DFT results

Within PBE+D3(BJ), Ca4CI4 (I4/mmm, no. 139) is found to have a unit cell volume of 512.1 Å³, a number of formula units Z of 2 and a volume per atom of 28.45 Å³.

Within GGA-PBEsol, Al7Ni (P-6m2, no. 187) is found to have a unit cell volume of 122.2 Å³ and a number of atoms in the cell of 8.

VTa3C2 (Pm, no. 6) was studied in r²SCAN, where its unit cell volume equals 78.75 Å³ and its number of formula units Z equals 1.

vacancy-ordered double perovskite rubidium hexachloroplatinate(IV) (Fm-3m, no. 225) was studied in GGA-PBEsol, where its unit cell volume (36 atoms) equals 965.7 Å³.

Sn4In2NiLu2 (Cmmm, no. 65) was studied in r²SCAN, where its unit cell volume equals 418.0 Å³ and its number of atoms in the cell equals 18.

Within PBEsol+D3(BJ)-ATM, CuScCl4 (I-4) is found to have a unit cell volume of 281.8 Å³ and a number of formula units Z of 2.

Within GGA-PBEsol, Ba4AuAg2 (C2/m) is found to have a unit cell volume (14 atoms) of 546.4 Å³.

tetragonal scheelite BVO was studied in PET-MAD-S 1.6 (machine-learned potential), where its unit cell volume (24 atoms) equals 304.4 Å³.

Within PET-OMAD-S (machine-learned potential), Zn6SSe5 (Cm) is found to have a unit cell volume of 523.9 Å³, a number of atoms in the cell of 24 and a volume per atom of 21.83 Å³.

ordered In0.75Ga0.25Te (Pm, no. 6) was studied in PBE+D3(BJ), where its unit cell volume equals 270.0 Å³ and its number of atoms in the cell equals 8.

orthorhombic LGSe was studied in r²SCAN+D3, where its unit cell volume equals 366.7 Å³ and its number of formula units Z equals 4.

Sc3S4 (Cmmm, no. 65) was studied in PET-MAD-S 1.6 (machine-learned potential), where its unit cell volume (Z = 2) equals 281.2 Å³.

WC-type molybdenum phosphide was studied in r²SCAN, where its unit cell volume equals 28.84 Å³ and its number of atoms in the cell equals 2.

Within vdW-DF3-opt1, Y3Zr2TiN6 (C2/m) is found to have a unit cell volume (24 atoms) of 300.7 Å³.

ZrTeBrI (R3m, no. 160) was studied in rVV10, where its unit cell volume (hexagonal axes) equals 399.5 Å³ and its number of atoms in the cell equals 12.

Within GGA-PBEsol, BiAgSTe (R3m, no. 160) is found to have a unit cell volume (hexagonal axes) of 294.1 Å³, a number of atoms in the cell of 12 and a volume per atom of 24.51 Å³.